First-principles data

compound  space group  case  functional  remark  result
NbSbO₄  Pna2₁  holes in the valence band  HSE06 + SOC  -  Seebeck coefficient α for a doping density of 1e+18/cm³ at 600 K 733 μV K⁻¹; Seebeck coefficient α for a doping density of 1e+19/cm³ at 600 K 535 μV K⁻¹; Seebeck coefficient α for a doping density of 1e+20/cm³ at 600 K 336 μV K⁻¹; Seebeck coefficient α for a doping density of 1e+21/cm³ at 600 K 140 μV K⁻¹
HfTcRhSn  F-43m  -  r²SCAN  -  hafnium 5d density of states at the Fermi energy per eV per hafnium atom 0.025; technetium 4d density of states at the Fermi energy per eV per technetium atom 0.041; rhodium 4d density of states at the Fermi energy per eV per rhodium atom 0.058; tin 5s density of states at the Fermi energy per eV per tin atom 0.00; tin 5p density of states at the Fermi energy per eV per tin atom 0.009
CdAlPS  R3m  -  AK13  -  average high-frequency dielectric constant 5.538; static refractive index n(0) averaged over directions 2.353
NaTlUBr6  P-31c  -  r2SCAN+U  -  distance between the nearest uranium and bromine atoms 2.80 angstrom; distance between the nearest sodium and bromine atoms 2.97 angstrom; distance between the nearest thallium and bromine atoms 3.32 angstrom
Cd₆SnO₈  Fm3̄m  -  r²SCAN  -  ρ_calc 7.44 g/cc; formation energy ΔE_cp relative to the most competing phases 15 meV/atom; cohesive energy of the solid 3.54 eV per atom
BaNbF6  C2/m  -  r2SCAN shifted to the HSE06 gap  -  computed onset–gap separation (E_onset − E_gap) 3.68 eV; photon energy at which the direct absorption coefficient reaches 10 μm⁻¹ 7.88 eV; coefficient of direct absorption for 589 nm light 0.00 per μm; maximum theoretical PV efficiency for a 0.5-micrometer-thick absorber (direct absorption only) 1.4 %
VPt2S6  R-3  spins alternating (0001) planes  HSE  doubtful: the run may have ended in a false, metastable or unconverged electronic or spin state  computed electronic band gap 0.0 eV
KCaTa2O6  Fm-3m  -  HSE  -  density of electronic states g(E) within roughly 0.2 eV on either side of the Fermi level 0.134 states/eV per atom
Sc₅Ga₂Sb₂  Cmce  -  r²SCAN  -  DOS at the Fermi level 0.40 per eV per atom
Y₃Al₂Ge₄  C2/m  -  r²SCAN  -  distance between the nearest aluminum and germanium atoms 2.56 angstrom; distance between the nearest yttrium and germanium atoms 2.92 angstrom
PbAt2  -  sheet  HSE  -  EA 3.7 eV
Co₁₀NiPtAl₄  Imm2  ε_[100] = -3%, uniaxial  SevenNet-0 (machine-learned potential)  -  atomic volume 11 Å^3/atom